Sr2CN2Cl2 (C2/m, #12), hydrogen in an interstitial position | DFT-HSE06 | ε(-/+) − Ev 3.17 eV | Ec − ε(-/+) 2.30 eV
Ge4SeS3 (Pm, #6), electrons as charge carriers | HSE06 + SOC | Seebeck coefficient S at room temperature and doping concentration 1e+18 cm⁻³ -469 uV/K | Seebeck coefficient S at room temperature and doping concentration 1e+19 cm⁻³ -271 uV/K | Seebeck coefficient S at room temperature and doping concentration 1e+20 cm⁻³ -83 uV/K | Seebeck coefficient S at room temperature and doping concentration 1e+21 cm⁻³ -33 uV/K
Hf2VGa2 (P4/mbm) | DFT-r2SCAN | distance between nearest gallium atoms 2.48 angstrom | Hf–Ga nearest-neighbor distance 2.69 angstrom | V–Ga nearest-neighbor distance 2.72 angstrom
GaLaSi2 (P-3m1, #164) | DFT-r2SCAN | ε2 at 3 eV excluding the intraband (Drude) term 20 | ε2 at 5 eV excluding the intraband (Drude) term 7.8
Pd2ScZn2 (C2/m, #12) | DFT (LDA) | calculated E_gap 0.00 eV
MgNaCsO2 (C2/c, #15) | r²SCAN shifted to the HSE06 gap | lowest photon energy with direct absorption coefficient α_dir ≥ 1 μm⁻¹ 4.82 eV | calculated excess of the optical onset over the energy gap 0.14 eV | lowest photon energy with direct absorption coefficient α_dir ≥ 10 μm⁻¹ 5.80 eV | optical absorption coefficient for vertical transitions at a wavelength of 589 nm 0.00 per μm | theoretical maximum power conversion efficiency of a 0.5 μm thick solar cell from direct absorption 0.0 %
RuSb (Pnma, #62), (010) biaxial strain, ε = +0.8% | revTPSS | DOS within ~0.2 eV of EF 0.914 states/eV per atom
Co2Fe7 (P-3m1, #164) | r²SCAN+DMFT at 600 K with a fixed double counting | percentage of magnetic-ion-derived states at the poorer edge of the DMFT gap Eg, reported as 0 if Eg is zero or set by a wide band 0.00 % | DMFT average long-lived local moment per Fe atom 1.89 μB